| Crystal | Space group | Case | Theory | Result |
|---|---|---|---|---|
| CS2 | P4_2/mnm | +2.25% biaxial strain parallel to (001), zero out-of-plane strain | rVV10 | frequency of the lowest Γ-point optical mode (negative values denote imaginary frequencies) 54.15 cm⁻¹ |
| Co4Mn3 | R-3m | - | SevenNet-l3i5 (machine-learned potential) | frequency of the lowest Γ-point optical mode (negative values denote imaginary frequencies) 57.59 cm⁻¹ |
| Sn6SiO8 | F-43m | - | GGA-PBEsol | frequency of the lowest Γ-point optical mode (negative values denote imaginary frequencies) -53.17 cm⁻¹; one-third of the trace of the high-frequency dielectric tensor 5.743; lowest photon energy hν with α ≥ 10 μm⁻¹ 2.743 eV; R at 589 nm 23.36 %; optical constant n at 589 nm 2.847; k (589 nm) 0.245 |
| KHfO3 | C2/m | - | HSEsol+SOC | frequency of the lowest Γ-point optical mode (negative values denote imaginary frequencies) 96.12 cm⁻¹ |
| AsSbSeTe2 | C2/m | - | rVV10 | frequency of the lowest Γ-point optical mode (negative values denote imaginary frequencies) 33.87 cm⁻¹ |
| La2Rh2AlSi | P4mm | - | GGA-PBEsol | frequency of the lowest Γ-point optical mode (negative values denote imaginary frequencies) 90.78 cm⁻¹ |
| GaAl3N4 | C2/m | - | r²SCAN | frequency of the lowest Γ-point optical mode (negative values denote imaginary frequencies) 199.9 cm⁻¹; average lattice thermal conductivity at room temperature 26.32 W/m·K; directionally averaged lattice thermal conductivity at room temperature without isotope scattering 26.51 W/m·K |
| CsGeSbI6 | P312 | - | MACE-MPA-0 (machine-learned potential) | frequency of the lowest Γ-point optical mode (negative values denote imaginary frequencies) 22.85 cm⁻¹ |
| TaMoVCrC2 | P4mm | +1% uniaxial strain parallel to [110] | GGA-PBEsol | frequency of the lowest Γ-point optical mode (negative values denote imaginary frequencies) 142.8 cm⁻¹ |
| Mo4Ag3 | Fmmm | - | GGA-PBEsol | frequency of the lowest Γ-point optical mode (negative values denote imaginary frequencies) 21.70 cm⁻¹ |
| L12 NiPt3 | - | - | SevenNet-0 (machine-learned potential) | frequency of the lowest Γ-point optical mode (negative values denote imaginary frequencies) 81.78 cm⁻¹ |
| Ga2BN3 | Imm2 | 7.5 GPa | GGA-PBEsol | frequency of the lowest Γ-point optical mode (negative values denote imaginary frequencies) 177.9 cm⁻¹ |
| ZrVW2 | P4/mmm | - | r²SCAN | frequency of the lowest Γ-point optical mode (negative values denote imaginary frequencies) 87.99 cm⁻¹; phonon-limited in-plane resistivity ρab at room temperature 24.14 uOhm cm; ρc (phonon-limited, 300 K) 39.17 uOhm cm; λep 1.171; electronic mean free path ℓ at room temperature 2.582 nm |
| CsBaBr3 | Pnma | in the CsPbBr3 lattice | GGA-PBEsol | frequency of the lowest Γ-point optical mode (negative values denote imaginary frequencies) 11.96 cm⁻¹ |
| InGaTe2 | I4/mcm | - | LDA | frequency of the lowest Γ-point optical mode (negative values denote imaginary frequencies) -45.31 cm⁻¹ |
| C | Fd-3m | [001]–[110] shear strain: +2.25% | HISS | frequency of the lowest Γ-point optical mode (negative values denote imaginary frequencies) 1403 cm⁻¹ |
| Ca3CoC4 | C2/m | - | GGA-PBEsol | frequency of the lowest Γ-point optical mode (negative values denote imaginary frequencies) 79.64 cm⁻¹ |
| LaSn | Cmcm | - | HSE | frequency of the lowest Γ-point optical mode (negative values denote imaginary frequencies) 74.74 cm⁻¹ |
| NbPtGa | F-43m | - | PET-OMAD-S (machine-learned potential) | frequency of the lowest Γ-point optical mode (negative values denote imaginary frequencies) 193.9 cm⁻¹; average lattice thermal conductivity at room temperature 21.08 W/m·K; directionally averaged lattice thermal conductivity at room temperature without isotope scattering 21.42 W/m·K |
| SrVF6 | R-3m | - | r²SCAN | frequency of the lowest Γ-point optical mode (negative values denote imaginary frequencies) -638.5 cm⁻¹ |
| CoCu5 | P4/mmm | uniaxial [001] strain of +2.25%, laterally clamped | GGA-PBEsol | frequency of the lowest Γ-point optical mode (negative values denote imaginary frequencies) 84.73 cm⁻¹ |
| MgCu2HfTe4 | I-42m | -3% biaxial strain parallel to (001), zero out-of-plane strain | GGA-PBEsol | frequency of the lowest Γ-point optical mode (negative values denote imaginary frequencies) 21.76 cm⁻¹ |
| Fe4BiAs | Imma | - | GGA-PBEsol | frequency of the lowest Γ-point optical mode (negative values denote imaginary frequencies) 69.63 cm⁻¹ |
| Be3Zn2Se2Te3 | R3m | - | GGA-PBEsol | frequency of the lowest Γ-point optical mode (negative values denote imaginary frequencies) 38.37 cm⁻¹ |